Simulation summary

compound & space group & method & unit-cell volume (Z = 1) [Å³] \\
\hline
In2NSb & No. 115 & r2SCAN & 96.02 \\